First-principles data

SG4 run on Au3Pt in C2/m finished: unit cell volume (8 atoms) = 131.0 Å³
DFT-r2SCAN run on HfPtCuZn in F-43m finished: unit cell volume = 247.3 Å³, number of atoms in the cell = 16
r²SCAN+rVV10 run on Al3CuP2Se2 in P-4m2 finished: unit cell volume (8 atoms) = 166.8 Å³
TM run on Ac2AsH2Br in P-3m1 finished: unit cell volume = 134.5 Å³, number of atoms in the cell = 6, volume per atom = 22.41 Å³
DFT-PBEsol run on Ta5Ni in Cmmm finished: unit cell volume = 197.7 Å³, number of atoms in the cell = 12, volume per atom = 16.48 Å³
DFT-r2SCAN run on KI in P6_3/mmc finished: unit cell volume = 222.5 Å³, number of atoms in the cell = 4
PBE+D3(BJ) run on Bi3Sr2Ba3 in P-4m2 finished: unit cell volume = 330.8 Å³, number of formula units Z = 1
DFT-r2SCAN run on VO2 in Fm-3m finished: unit cell volume (Z = 4) = 104.6 Å³, volume per atom = 8.713 Å³
DFT-HSE06 run on LuKO2 in R-3m finished: unit cell volume (hexagonal axes, 12 atoms) = 184.4 Å³
DFT-r2SCAN run on Al4Cu9 in P-43m finished: unit cell volume = 641.2 Å³, number of atoms in the cell = 52, volume per atom = 12.33 Å³
r²SCAN+D4 run on Hf4AsN4Br2 in R3m finished: unit cell volume (hexagonal axes, Z = 3) = 558.7 Å³, volume per atom = 16.93 Å³
DFT-HSE06 run on PbHf2Ca3O9 in P-3m1 finished: unit cell volume (Z = 1) = 208.8 Å³
DFT-r2SCAN run on Ni2ZrSi2 in I4/mmm finished: unit cell volume (10 atoms) = 135.7 Å³
DFT-r2SCAN run on MnCo in Pm-3m finished: unit cell volume (2 atoms) = 22.97 Å³
SevenNet-l3i5+D3(BJ) (machine-learned potential) run on C12H14Cl2N2O8 in P-1 finished: unit cell volume = 354.6 Å³, number of atoms in the cell = 38
DFT-r2SCAN run on InCdO2 in R-3m finished: unit cell volume (hexagonal axes, Z = 3) = 169.4 Å³
r²SCAN+D3(BJ) run on LaTe2 in P4/nmm finished: unit cell volume = 190.4 Å³, number of atoms in the cell = 6
DFT-PBEsol run on Bi3Cd2Mg2Cs in P4mm finished: unit cell volume = 260.8 Å³, number of formula units Z = 1
PET-OMat-S (machine-learned potential) run on NbSiC2 in P3m1 finished: unit cell volume (8 atoms) = 99.59 Å³
DFT-PBEsol run on HgCdMgSe3 in Cm finished: unit cell volume (Z = 2) = 333.0 Å³, volume per atom = 27.75 Å³
GFN1-xTB (tight binding) run on Ga2In4P5As in P3m1 finished: unit cell volume = 300.0 Å³, number of atoms in the cell = 12, volume per atom = 25.00 Å³
DFT (LDA) run on Zn4TeSe3 in P-43m finished: unit cell volume = 185.2 Å³, number of atoms in the cell = 8
DFT-r2SCAN run on Ga2Ni4Ti3 in P-3m1 finished: unit cell volume (Z = 1) = 115.6 Å³, volume per atom = 12.84 Å³
DFT-r2SCAN run on Ir2Ta2La in Fmmm finished: unit cell volume (Z = 4) = 425.1 Å³, volume per atom = 21.26 Å³